{"formula": "trigonal Ti2VS4Te2", "sg": "P3m1, No. 156", "xc": "r2SCAN+D3(BJ)", "cell volume V (9 atoms) [Å³]": 195.3}